First-principles data

r2SCAN with independent particles and HSE06's gap, at long wavelengths gives triclinic Be2Si6H11 (P-1) a static birefringence Δn (IPA) of 0.426 and a static refractive index in the independent-particle approximation of 1.99.